ErRh2Si2 [I4/mmm] by DFT (r2SCAN) → elastic constant C11 278 GPa, elastic constant C12 139 GPa, elastic constant C13 104 GPa, elastic constant C33 289 GPa, elastic constant C44 95.0 GPa, elastic constant C66 135 GPa
BaCdP2O7 [P-1] by DFT (r2SCAN) → elastic constant C11 153 GPa, elastic constant C12 54.1 GPa, elastic constant C13 46.3 GPa, elastic constant C22 125 GPa, elastic constant C23 40.7 GPa, elastic constant C33 116 GPa
Sr2CaPtO6 [P21/c, monoclinic] by DFT (r2SCAN) → elastic constant C46 4.3 GPa
ScMn2SiC [Cmcm, orthorhombic] by DFT (r2SCAN) → elastic constant C11 218 GPa, elastic constant C12 125 GPa, elastic constant C13 98.9 GPa, elastic constant C22 260 GPa, elastic constant C23 83.7 GPa, elastic constant C33 312 GPa
HoCoGe [Pnma, orthorhombic] by DFT (r2SCAN) → elastic constant C11 174 GPa, elastic constant C12 34.9 GPa, elastic constant C13 45.7 GPa, elastic constant C22 180 GPa, elastic constant C23 70.3 GPa, elastic constant C33 126 GPa
YCoGa3 [Pm-3m] by DFT (r2SCAN) → elastic constant C11 171 GPa, elastic constant C12 59.6 GPa, elastic constant C44 63.9 GPa
La3Sn [Pm-3m, cubic] by DFT (r2SCAN) → elastic constant C11 64.5 GPa, elastic constant C12 29.2 GPa, elastic constant C44 31.1 GPa
VFeNi6 [P4/mmm] by DFT (r2SCAN) → elastic constant C11 323 GPa, elastic constant C12 176 GPa, elastic constant C13 180 GPa, elastic constant C33 315 GPa, elastic constant C44 149 GPa, elastic constant C66 150 GPa
spinel Y2CdSe4 [Fd-3m, cubic] by r2SCAN+rVV10 → elastic constant C11 75.7 GPa, elastic constant C12 52.0 GPa, elastic constant C44 25.4 GPa
boron thiophosphate (BPS4) [I222, orthorhombic] by r2SCAN+rVV10 and r2SCAN → elastic constant C44 11.1 GPa, elastic constant C55 7.1 GPa, elastic constant C66 0.9 GPa
Cs2ZnH4 [Pnma, orthorhombic] by DFT (r2SCAN) → elastic constant C11 21.6 GPa, elastic constant C12 8.8 GPa, elastic constant C13 9.9 GPa, elastic constant C22 29.7 GPa, elastic constant C23 9.1 GPa, elastic constant C33 26.7 GPa
KSr2Cd2Sb3 [Pnma, orthorhombic] by r2SCAN+rVV10 → elastic constant C11 63.3 GPa, elastic constant C12 18.2 GPa, elastic constant C13 17.5 GPa, elastic constant C22 77.3 GPa, elastic constant C23 22.3 GPa, elastic constant C33 64.2 GPa
NaTiO2 [C2/m, monoclinic] by r2SCAN+U → elastic constant C46 -5.9 GPa
CdC4N2H4Cl2 [C2/m, monoclinic] by r2SCAN+rVV10 → elastic constant C44 4.4 GPa, elastic constant C55 10.3 GPa, elastic constant C66 6.9 GPa, elastic constant C15 -7.7 GPa, elastic constant C25 2.3 GPa, elastic constant C35 -1.9 GPa
C12H20N4O12P4 [P-1, triclinic] by r2SCAN+rVV10 → elastic constant C24 -0.7 GPa, elastic constant C25 0.0 GPa, elastic constant C26 1.5 GPa, elastic constant C34 -8.5 GPa, elastic constant C35 8.7 GPa, elastic constant C36 -0.5 GPa
La3Mg3Pd2In [P-62m, hexagonal] by DFT (r2SCAN) → elastic constant C11 77.6 GPa, elastic constant C12 38.7 GPa, elastic constant C13 47.5 GPa, elastic constant C33 99.1 GPa, elastic constant C44 32.3 GPa